## In3Ce (111) surface in Pm-3m
RPBE results
adsorption energy of intact H2 (RPBE): -0.09 eV